DFT results

Na2Ni3Mn2Sn2O10 in P-1; PBE0; conventional cell volume (Z = 1) 211.7 Å³; volume per atom 11.14 Å³
K3Ge(OH)S3·H2O in P-1; r2SCAN+rVV10; conventional cell volume 449.0 Å³; number of atoms in the cell 24
LiRhPtBi in F-43m; PET-OMat-S (machine-learned potential); conventional cell volume (Z = 4) 271.2 Å³
L12 Pt3In in Pm-3m; PBEsol; conventional cell volume (4 atoms) 63.67 Å³; volume per atom 15.92 Å³